compound & symmetry & method & remark & result \\
\hline
L12 LuAl$_{3}$ & Pm-3m & LDA & - & conventional cell volume (4 atoms) 69.21 Å³ \\
epsilon-FeSi & - & GGA-PBEsol & - & conventional cell volume (Z = 4) 85.36 Å³ \\
Au$_{4}$SrP$_{2}$ & R-3m & LAK & - & conventional cell volume (hexagonal axes, Z = 3) 451.3 Å³; volume per atom 21.49 Å³ \\
Hf$_{4}$Pd$_{4}$BiSb$_{3}$ & Fmm2 & r²SCAN+D3(BJ) & - & conventional cell volume 1074 Å³; number of formula units Z 4 \\
Hf7Ta & Im-3m & HSE06 & - & conventional cell volume (16 atoms) 350.8 Å³ \\
LaPtSi & I4$_{1}$md & GGA-PBE & - & conventional cell volume 268.1 Å³; number of formula units Z 4 \\
CuAlSnSe$_{4}$ & I-4 & r²SCAN+rVV10 & - & conventional cell volume (Z = 2) 343.8 Å³; volume per atom 24.56 Å³ \\
V$_{5}$Ga$_{4}$ & I4/mmm & r²SCAN & - & conventional cell volume 252.4 Å³; number of formula units Z 2; volume per atom 14.02 Å³ \\
HgZn3S4 & Cm & WC & - & conventional cell volume 328.6 Å³; number of formula units Z 2 \\
SrGeF6 & R-3 & HSE06 & - & conventional cell volume (hexagonal axes) 422.8 Å³; number of atoms in the cell 24 \\
LaPb$_{3}$ & Pm-3m & GGA-PBE & - & conventional cell volume (Z = 1) 123.2 Å³ \\
Ba$_{2}$Cr$_{2}$OSe$_{2}$F$_{2}$ & I4/mmm & GGA-PBEsol & not the ground state & conventional cell volume (18 atoms) 331.6 Å³ \\
TiCrB3 & Cmcm & GGA-PBEsol & - & conventional cell volume 171.1 Å³; number of formula units Z 4 \\
NaLi3Zn2Cl8 & R-3m & r²SCAN+rVV10 & - & conventional cell volume (hexagonal axes) 847.1 Å³; number of atoms in the cell 42 \\
ScPd$_{2}$Be$_{3}$ & P6/mmm & r²SCAN & - & conventional cell volume 78.96 Å³; number of atoms in the cell 6; volume per atom 13.16 Å³ \\
Sc$_{5}$Si$_{3}$ & I4/mcm & r²SCAN & - & conventional cell volume (32 atoms) 615.0 Å³; volume per atom 19.22 Å³ \\